Computed values

Th₂GeN₂ [I4/mmm, No. 139], compare: mixture by GGA-PBEsol → PBEsol band gap 0.00 eV